{"formula": "ordered Ge0.5Si0.5O2", "sg": "Pmn21", "xc": "GGA-PBEsol", "unit cell volume [Å³]": 104.5, "number of atoms in the cell": 12}
{"formula": "Rb3Bi2Br9", "sg": "C2", "xc": "r2SCAN+rVV10", "conventional cell volume [Å³]": 1014, "number of atoms in the cell": 28, "volume per atom [Å³]": 36.20}
{"formula": "Sr2AuP", "sg": "Fm-3m", "xc": "GGA-PBEsol", "unit cell volume [Å³]": 406.0, "number of atoms in the cell": 16, "volume per atom [Å³]": 25.37}
{"formula": "Ga4AlPSb4", "sg": "Imm2", "xc": "GGA-PBEsol", "unit cell volume [Å³]": 535.1, "number of atoms in the cell": 20}